First-principles data

SevenNet-l3i5 (machine-learned potential) predicts that the (11-20) surface of Mg2Zn3Se4Te [R3m] (8.2 Å film) has a surface energy per unit area of 0.30 J/m^2.

r2SCAN gives Na3VMn6Ga2As8 (0001) [P-3m1] a surface energy per unit area of 0.55 J/m^2.